Calculated properties

Formula	Space group	Method	Onset of direct absorption at 1 per μm [eV]	Calculated onset above band gap [eV]	Onset of direct absorption at 10 per μm [eV]	Direct absorption at 589 nm [per μm]	Efficiency of an ideal solar cell 0.5 μm thick by direct absorption [%]
tetragonal NaAlH4	#88	r2SCAN shifted to the HSE06 gap	6.14	0.34	6.39	0.00	0.0
C22H28N2O4	P-1	r2SCAN+rVV10 shifted to the HSE06 gap	3.60	0.06	3.64	0.00	0.9
orthorhombic NH4Sn(HPO4)F	#62	r2SCAN+rVV10 shifted to the HSE06 gap	4.04	0.36	4.06	0.00	0.0
rhombohedral KRaCl3	#148	r2SCAN+rVV10 shifted to the HSE06 gap	6.26	0.06	6.90	0.00	0.0
Li3Ni(AsO4)(CO3)	P21/m	r2SCAN+U shifted to the HSE06 gap	5.70	0.21	6.11	0.00	0.0
Li2Mo4O13	P-1	r2SCAN shifted to the HSE06 gap	4.12	0.55	4.60	0.00	0.1
monoclinic K2Bi(CO3)(PO4)	#11	r2SCAN shifted to the HSE06 gap	5.36	0.06	5.39	0.00	0.0
triclinic KCrAs2O7	#2	r2SCAN+U shifted to the HSE06 gap	5.02	0.14	6.25	0.00	0.0
monoclinic C10H15NO2S	#4	r2SCAN+rVV10 shifted to the HSE06 gap	6.16	0.02	6.26	0.00	0.0
triclinic C10H9N3OS	#2	r2SCAN+rVV10 shifted to the HSE06 gap	3.78	0.10	3.89	0.00	0.4
rhombohedral Li3PtRh3O8	#166	r2SCAN shifted to the HSE06 gap	3.31	0.02	3.61	0.00	2.1
trigonal K2Al2Sb2O7	#164	r2SCAN shifted to the HSE06 gap	4.77	0.25	4.88	0.00	0.0
CeGaSbO6	P-31c	r2SCAN shifted to the HSE06 gap	3.46	0.08	3.83	0.00	1.4
B-Nb2O5	-	r2SCAN shifted to the HSE06 gap	4.30	0.23	4.53	0.00	0.0
trigonal ZnCo2F6	#162	r2SCAN+U shifted to the HSE06 gap	4.88	0.21	7.01	0.00	0.0
orthorhombic FrLiCu2Cl4	#23	r2SCAN+rVV10 shifted to the HSE06 gap	4.85	0.92	5.12	0.00	0.0
triclinic K6U2Mo4O21	#2	r2SCAN shifted to the HSE06 gap+SOC	3.80	0.01	5.04	0.00	0.2
tetragonal Ca3MgS4	#123	r2SCAN shifted to the HSE06 gap	4.16	0.76	4.54	0.00	0.1
triclinic C12H15ClN2O2S	#2	r2SCAN+rVV10 shifted to the HSE06 gap	4.84	0.14	5.02	0.00	0.0
CaLaMgTaO6	Pc	r2SCAN shifted to the HSE06 gap	5.99	0.10	6.18	0.00	0.0
monoclinic Na(H2S)(SeH)	#12	r2SCAN+rVV10 shifted to the HSE06 gap	4.12	0.05	4.80	0.00	0.0
triclinic C13HF9N2	#2	r2SCAN+rVV10 shifted to the HSE06 gap	4.00	0.01	4.00	0.00	0.0
orthorhombic BaGd2NiO5	#71	r2SCAN+U shifted to the HSE06 gap	4.46	0.87	4.99	0.00	0.0
trigonal Li4AgCl5	#156	r2SCAN shifted to the HSE06 gap	4.17	0.51	7.27	0.00	0.1
KAg2ZnF5	Immm	r2SCAN shifted to the HSE06 gap	4.42	1.02	6.26	0.00	0.0
SrAg2P4O12	P4/nbm	r2SCAN shifted to the HSE06 gap	5.83	1.22	7.73	0.00	0.0
triclinic AgPbF6	#2	r2SCAN shifted to the HSE06 gap	2.82	0.04	2.95	0.00	5.6
K2Pt(NO2)3Cl3	P21/m	r2SCAN shifted to the HSE06 gap	4.08	0.01	4.20	0.00	0.0
orthorhombic Ba3ZnB5O10(PO4)	#31	r2SCAN shifted to the HSE06 gap	7.21	0.42	8.05	0.00	0.0
triclinic C28H32N2O4S4	#2	r2SCAN+rVV10 shifted to the HSE06 gap	4.60	0.08	5.07	0.00	0.0
BaSr(CN2)I2	Cm	r2SCAN+rVV10 shifted to the HSE06 gap	5.01	0.30	5.30	0.00	0.0
K2CrF6	P63mc	r2SCAN+U shifted to the HSE06 gap	3.38	0.10	5.36	0.00	0.8